{"formula": "Ca3ZnAl3Si2", "sg": "P-62m", "xc": "r2SCAN", "ωp [eV]": 3.21, "Fermi velocity vF (rms) [×10⁵ m/s]": 4.92, "ρ0 × λ [×10⁻¹⁶ Ω m²]": 25.0, "minimum plasma energy ħω_p [eV]": 2.99, "maximum plasma frequency [eV]": 3.32, "ρ × λ (best axis) [×10⁻¹⁶ Ω m²]": 24.3}
{"formula": "PdAuTeO6", "sg": "C2/c, No. 15", "xc": "r2SCAN", "Pd root mean square displacement (1D RMSD) at 298 K [Å]": 0.065, "Au root mean square displacement (1D RMSD) at 298 K [Å]": 0.072, "Te root mean square displacement (1D RMSD) at 298 K [Å]": 0.065, "O root mean square displacement (1D RMSD) at 298 K [Å]": 0.087}
{"formula": "HoMn2O5", "sg": "Pbam, No. 55", "xc": "r2SCAN+U", "energy separation to the next valence band of the same spin [eV]": 0.00}
{"formula": "Eu2BiVO6", "sg": "Cmc2_1, No. 36", "xc": "r2SCAN", "magnetic moment on the europium atom [μ_B]": 6.54, "magnetic moment on the vanadium atom [μ_B]": 0.37}
{"formula": "CuAlOSe", "sg": "P4/nmm, No. 129", "case": "electrons", "xc": "HSE06 + spin-orbit coupling", "thermopower at 300 K for a doping level of 1e+18 cm⁻³ [μV/K]": 56, "thermopower at 300 K for a doping level of 1e+19 cm⁻³ [μV/K]": 55, "thermopower at 300 K for a doping level of 1e+20 cm⁻³ [μV/K]": 45, "thermopower at 300 K for a doping level of 1e+21 cm⁻³ [μV/K]": -28}
{"formula": "CuVF6", "sg": "P-1, No. 2", "xc": "r2SCAN", "average net Bader charge per Cu atom [e]": 1.46, "average net Bader charge per V atom [e]": 2.44, "average net Bader charge per F atom [e]": -0.65}
{"formula": "CeMn2Ge2", "sg": "I4/mmm, No. 139", "xc": "r2SCAN", "average net Bader charge per Ce atom [e]": 1.47, "average net Bader charge per Mn atom [e]": 0.44, "average net Bader charge per Ge atom [e]": -1.17}
{"formula": "Pd2Cu2Au3", "sg": "C2/m, No. 12", "xc": "r2SCAN", "Re εr at 633 nm wavelength": -8.0, "imaginary part of the dielectric constant at a wavelength of 633 nm": 15}